Simulation summary

According to r2SCAN, a (110)-oriented half-Heusler BiNiDy surface (top layer BiNiDy, then BiNiDy) (remark: 4f levels left out) has an E_CBM − E_SS (lowest unoccupied surface state) of 0.10 eV and a mean in-plane tensile surface stress of 1.1 N/m.
According to r2SCAN, a (101)-oriented Sn2MgO3 surface in Pnma (top layer Sn, then O) has an E_CBM − E_SS (lowest unoccupied surface state) of 0.41 eV and a mean in-plane tensile surface stress of 0.7 N/m.